Computed values

With r2SCAN meta-GGA, we obtain for a dilute Ga solute in Mo3Si4 (I4/mmm) a heat of solution of Ga of 0.08 eV, a heat of solution of Ga at saturation of 0.22 eV and a change of volume by one atom of Ga of 2.0 Å³.